First-principles data

Calculations on a substitutional Dy impurity at the Sr site in strontium indium phosphide Sr3In2P4 (space group Pnnm, orthorhombic) (2a position with (x, y, z) = (0, 0, 0)) with HSE (remark: 4f levels left out) yield a transition level above valence band (+1/0) of 1.32 eV and a transition level below conduction band (+1/0) of 0.01 eV.

With r²SCAN+rVV10, we obtain for LaGaBi2 intermetallic (space group P21/m, monoclinic) a calculated band gap with spin-orbit coupling of 0.00 eV.

Calculations on a substitutional F impurity at the O site in BaCO3 (barium carbonate) (space group Pmmn, orthorhombic) (Wyck. 4e, frac. coords [0.25, 0.55, 0.63]) with r²SCAN with HSE06 band edges (remark: further charges may be stable) yield a unpaired electrons (charge +1) of 0.00, a unpaired electrons (charge 0) of 1 and a unpaired electrons (charge -1) of 0.00.

Calculations on the (01-1) surface plane of lanthanum copper oxide La8Cu3O16 (space group P1, triclinic) (terminated by O over La and O, from the bulk band edges) with HSE yield a surface electron affinity of 3.63 eV.